compound & symmetry & system & theory & remark & result \\
\hline
Mg$_5$ZnS$_2$Te$_4$ & P3m1, trigonal & biaxial ε$_∥$ = +1.2%, (0001) plane & r²SCAN & - & calculated E$_{gap}$ 2.28 eV \\
Mg$_{14}$MnBi & Amm2, orthorhombic & - & r²SCAN & - & Mn 3d PDOS at E$_F$ (states/eV/Mn atom) 0.57; Bi 6s PDOS at E$_F$ (states/eV/Bi atom) 0.013; Bi 6p PDOS at E$_F$ (states/eV/Bi atom) 0.34 \\
ZrSnTe & P4/nmm, tetragonal & - & PBEsol with spin–orbit coupling & - & ω$_p$ (E ∥ a) 2.5 eV; c-axis plasma frequency 0.86 eV \\
Y$_4$CS$_3$ & I4/mmm, tetragonal & point defect P$_\text{S}$ (site 1 of 2), 1 of 12 replaced & r²SCAN & - & substitution energy 0.98 eV \\
Zr$_2$Co$_2$Au & P4/mbm, tetragonal & (1 0 0) facet, 10.3 Å thick & PBEsol & - & electron work function 3.71 eV \\
Cu$_3$TiO$_4$ & P2/m, monoclinic & - & r2SCAN+U & without LO-TO splitting & top zone-centre optical mode 783 cm⁻¹ \\
ZrSe$_3$ & P2$_1$/m, monoclinic & point defect P$_\text{Se}$, reduced coordinates (0.04, 0.25, 0.83), position 2e & r2SCAN+rVV10 with HSE06 band edges & - & ZPL (e⁻ capture at q = 0) 0.60 eV; reorganisation energy λ for electron capture by a centre of charge 0 0.24 eV; mean phonon energy ħω for electron capture at q = 0 25 meV; lower limit on the Huang–Rhys factor for electron capture by a center of charge 0 9.7; classical nonradiative multiphonon (NMP) barrier for electron capture in charge state 0 0.14 eV; PL peak position for radiative electron capture by the 0 charge state 0.36 eV \\
Y$_4$SnTe$_2$Se & P2/m, monoclinic & - & r2SCAN+rVV10 & - & elastic constant C$_{46}$ 22.6 GPa \\
BaSrAu$_2$As$_2$ & P$\bar{3}$m1, trigonal & - & r2SCAN+rVV10 & - & density of states at the Fermi energy including spin-orbit interaction 0.03 per eV per atom \\
NiV2Se4 & P-3m1 & - & r2SCAN+rVV10 & - & Bader partial charge averaged over Ni sites 0.60 e; Bader partial charge averaged over V sites 1.39 e; Bader partial charge averaged over Se sites -0.84 e \\
La$_6$AlGe$_2$ & Immm, orthorhombic & - & r²SCAN & - & Bader partial charge averaged over La sites 0.84 e; Bader partial charge averaged over Al sites -1.87 e; Bader partial charge averaged over Ge sites -1.58 e \\
AuSiAs & P1 & Sn substituting for Si (site 2 of 2), 1 in 12 & vdW-DF-C09 & doubtful: it includes the strain energy of another functional's geometry & substitution energy 0.41 eV \\
CsV$_2$O$_5$ & P2$_1$/c, monoclinic & - & r2SCAN+U & - & maximum spin moment within an atomic sphere 0.67 μ_B; energy by which the best altermagnetic configuration is favored over the best non-altermagnetic one -3.1 meV per magnetic atom \\
Li2SbAsS4 & Imma & - & r²SCAN & - & As quadrupolar coupling constant C$_Q$ (absolute value) 9.66 MHz; As NQR frequency ν$_{NQR}$ (highest line) 5.09 MHz \\
WPd$_3$ & P6$_3$/mmc, hexagonal & - & PBEsol & - & minimum optical phonon frequency ω$_{min}$ at the Γ point (imaginary modes negative) 100.8 cm⁻¹ \\
Cu2ZnIn2S5 & C2221 & neutral Zn vacancy, Zn-rich & r²SCAN & - & defect formation energy 2.63 eV \\